formula	symmetry	system	method	remark	result
Pb2CdSnTe4	I4/mmm	-	MS-B86bl	doubtful: it includes the strain energy of another functional's geometry	total energy minus that of the P4mm configuration in which 29% of pairs are unlike -0.400 meV/atom
monoclinic calcium ruthenium oxide Ca$_{2}$Ru$_{3}$O$_{8}$(1 1 0) slab	C2/m, No. 12	O-terminated, with O and Ca beneath	r²SCAN	-	local moment on the ruthenium atoms nearest the surface 1.04 μB
orthorhombic Ga$_{4}$As$_{2}$O$_{9}$	Pbam, No. 55	-	r²SCAN+rVV10	-	mean atomic volume 12.2 A^3/atom
monoclinic Sr$_{3}$B$_{2}$S$_{6}$	C2/c, No. 15	at a temperature of 600 K	r²SCAN	-	lattice thermal conductivity (k$_{L}$) 0.91 W m⁻¹ K⁻¹; isotopically pure κ$_{ph}$ 0.92 W m⁻¹ K⁻¹; lattice thermal conductivity at a grain size of 100 nm 0.82 W m⁻¹ K⁻¹; lattice thermal diffusivity (D$_{lat}$) 0.55 mm²/s; constant-volume volumetric heat capacity ρc_v 1.67 MJ/(m³ K); heat-capacity-weighted relative anharmonic linewidth (% of phonon frequency) 5.5
smithsonite (ZnCO3)	R-3c	interstitial Cu, in the growth that favours it most	r²SCAN with HSE06 band edges	-	charge-state 0 formation energy (E$_{F}$ at the VB maximum) 4.73 eV; charge-state -1 formation energy (E$_{F}$ at the VB maximum) 9.44 eV
monoclinic CaHBr$_{2}$	C2/m, No. 12	-	r²SCAN+rVV10	-	distance between nearest hydrogen atoms 0.75 Å; nearest-neighbour bond length d(H–Br) 2.82 Å; nearest-neighbour bond length d(Ca–Br) 2.90 Å
tetragonal CsIn$_{3}$Sb$_{2}$Te$_{2}$	I$\bar{4}$m2, No. 119	temperature: 300	Boltzmann equation in r²SCAN+rVV10	-	average κ$_{lat}$ (r2SCAN+vdW, 300 K) 1.65 W m⁻¹ K⁻¹; lattice thermal conductivity along the least conductive direction at room temperature (BTE, r2SCAN) 0.76 W m⁻¹ K⁻¹; max-to-min anisotropy ratio of the phonon thermal conductivity at room temperature from r²SCAN BTE calculations 2.76; mean ratio of phonon line width to phonon frequency at room temperature (DFT-BTE, r2SCAN) 1.60 %; relative coherence contribution to the lattice thermal conductivity at room temperature (BTE, r2SCAN) 5.00 %
monoclinic BiSb$_{3}$Se$_{6}$	P2$_{1}$/m, No. 11	-	r²SCAN+rVV10	-	mean atomic volume 28.4 A^3/atom
GdFeO3-type TbVO$_{3}$(1 0 0) slab	-	terminated by 2 O, with Tb beneath, from the bulk band edges	r²SCAN+U	4f levels left out	surface electron affinity (EA) 3.21 eV
tetragonal Zn-Nb-Au compound Zn$_{3}$NbAu$_{4}$	P4/mmm, No. 123	-	DFT-LDA	doubtful: it includes the strain energy of another functional's geometry	formation energy -0.22 eV per atom
orthorhombic barium manganese oxide BaMn$_{3}$O$_{4}$	Cmmm, No. 65	-	OFR2	-	net spin moment 1.38 Bohr magnetons per atom
monoclinic Ag$_{3}$SbTe$_{4}$	C2/m, No. 12	-	GGA-PBEsol	-	N(E) within ~0.2 eV of E$_{F}$ 0.402 states/eV per atom
KGaCl4	Pnna	-	r²SCAN+rVV10	-	elastic stiffness constant C$_{44}$ 3.1 GPa; elastic stiffness constant C$_{55}$ 5.6 GPa; elastic stiffness constant C$_{66}$ 11.9 GPa
tetragonal Ba$_{3}$GaO$_{4}$F	I4/mcm, No. 140	-	r²SCAN	-	root-mean-square displacement of fluorine along the c axis at 298 K 0.169 Å; 298 K rms displacement ⟨u_⊥c²⟩^(1/2) of fluorine atoms 0.095 Å
Fe4Co3Ni	Im-3m	-	GGA-PBEsol	-	shear modulus 62 GPa; Young modulus 170 GPa
monoclinic NaSn(CO$_{3}$)(PO$_{4}$)	P2$_{1}$/m, No. 11	-	r²SCAN shifted to the HSE06 gap	-	static refractive index n(0) 1.58; optical dielectric constant 2.48; n at 589 nm 1.59; long-wavelength birefringence 0.106; birefringence at a wavelength of 589 nm 0.110; Abbe number 62
orthorhombic Sr-Ag-Zn-Sn compound SrAgZn$_{2}$Sn	Imm2, No. 44	-	r²SCAN	-	number of electrons in occupied 4d states per Ag atom 9.9; normalized first moment of the occupied Ag 4d projected density of states about E$_{F}$ -5.05 eV; number of electrons in occupied 3d states per Zn atom 10; normalized first moment of the occupied Zn 3d projected density of states about E$_{F}$ -7.39 eV; number of electrons in occupied 5s states per Sn atom 1.7; normalized first moment of the occupied Sn 5s projected density of states about E$_{F}$ -7.39 eV
orthorhombic yttrium chromium carbide Y$_{5}$Cr$_{2}$C$_{7}$	Cmmm, No. 65	-	r²SCAN	-	elastic stiffness constant C$_{11}$ 293 GPa; elastic stiffness constant C$_{12}$ 52.2 GPa; elastic stiffness constant C$_{13}$ 29.4 GPa; elastic stiffness constant C$_{22}$ 241 GPa; elastic stiffness constant C$_{23}$ 90.3 GPa; elastic stiffness constant C$_{33}$ 226 GPa
VMoN2	Amm2	-	GGA-PBEsol	-	min. optical phonon freq. at Γ (imag. as negative) 219.0 cm-1; dimensionless electron–phonon coupling λ$_{el}$-ph 0.370; electron mean free path at room temperature 7.383 nm
orthorhombic Ta-Mo-Sn compound Ta$_{6}$Mo$_{5}$Sn	Immm, No. 71	-	r²SCAN	-	bare Drude plasma energy 3.68 eV; minimum unscreened plasma energy over polarizations 3.59 eV; energy of the lowest-lying plasmon 22.18 eV; solar absorptance of an opaque sample 40 %; visible light transmittance of a 10 nm film 17 %; spectral width of the hyperbolic regime 0.00 eV
monoclinic InGaSbAs	Pm, No. 6	-	MS0	-	computed band gap 0.00 eV
triclinic CsTaOBrCl$_{3}$	P1, No. 1	-	GGA-PBEsol	-	min. optical phonon freq. at Γ (imag. as negative) 38.02 cm-1; mean high-frequency relative permittivity 3.484; zero-frequency electronic refractive index (directional average) 1.867
hexagonal Mg$_{14}$SiBi	P$\bar{6}$m2, No. 187	-	r²SCAN	-	bare Drude plasma energy 4.84 eV; minimum unscreened plasma energy over polarizations 4.38 eV; energy of the lowest-lying plasmon 11.62 eV; negative of the ratio of the real to the imaginary part of the permittivity at 633 nm 1.3; solar absorptance of an opaque sample 19 %; visible light transmittance of a 10 nm film 16 %
monoclinic Na$_{4}$PbSi$_{2}$Se$_{6}$	C2, No. 5	-	r²SCAN+rVV10	-	formation energy -1.01 eV per atom